Calculated properties

| Compound | Space group | Method | B0 [GPa] |
|---|---|---|---|
| tetragonal BeNiNb4Ta4Si2 | #125 | r2SCAN | 210 |